Simulation summary

| compound | symmetry | method | nearest-neighbour bond length d(Fe–O) [Å] | nearest-neighbour bond length d(Ba–O) [Å] |
|---|---|---|---|---|
| Ba3FeO5 | Fmmm | r2SCAN+U | 1.78 | 2.64 |